| crystal | symmetry | functional | result |
|---|---|---|---|
| InAlP2 | #122 | r2SCAN meta-GGA | unit-cell volume (16 atoms) 366.1 Å³; volume per atom 22.88 Å³ |
| AgBGeO4 | #82 | WC | cell volume (Z = 2) 167.6 Å³; volume per atom 11.97 Å³ |